According to r2SCAN meta-GGA, Pb2ZrTiO6 (No. 99) has a m*_DOS,e of 3.19 m_0, a m*_DOS,h of 1.04 m_0, a minimum energy separation to the next conduction band for states near the CBM of 0.11 eV, a smallest principal value of the conduction-band effective mass tensor of 0.75 m_0, an absolute CBM offset between spin channels of 0.00 eV and a vertical energy gap from the conduction band edge to the next band up of 0.11 eV.

At the r²SCAN+rVV10 level, SnP2Se3S3 (R3) shows a m*_DOS,e of 0.37 m_0, a m*_DOS,h of 3.59 m_0, a minimum energy separation to the next conduction band for states near the CBM of 1.97 eV, a smallest principal value of the conduction-band effective mass tensor of 0.27 m_0, a heaviest principal electron mass of 0.92 m_0 and an absolute CBM offset between spin channels of 0.00 eV.